Simulation summary

| Formula | Symmetry | System | Theory | Result |
|---|---|---|---|---|
| LaCuAs | P63/mmc | - | PBEsol | N(E) within ~0.2 eV of EF 0.800 states/eV per atom; G_VRH 59.88 GPa; VRH Young's modulus 148.9 GPa; C11 193.8 GPa; C12 67.88 GPa; C13 56.37 GPa |
| orthorhombic Ta-Ru-Ni-Cu compound TaRuNiCu | No. 47 | -2.4% equibiaxial strain in (001), other strain components zero | HSE06 | N(E) within ~0.2 eV of EF 0.113 states/eV per atom; total energy per atom referenced to zero strain 30.32 meV per atom; avg. in-plane stress (+ = tension) -16.32 GPa |